Calculated properties

Within r2SCAN+U, trigonal TlMnGaF$_{6}$ (No. 149) is found to have a magnetic moment per atom of 0.6 μ_B/atom. Be8BC3 (Pm-3m) was studied in r2SCAN meta-GGA, where its magnetic moment per atom equals 0.0 μ_B/atom. Within r2SCAN+U+rVV10, cubic Cs$_{4}$NaMn$_{3}$Br$_{12}$ (No. 229) is found to have a magnetic moment per atom of 0.7 μ_B/atom. Within r2SCAN+U, Rb3Li2PuBr9 (P-3m1) is found to have a magnetic moment per atom of 0.0 μ_B/atom.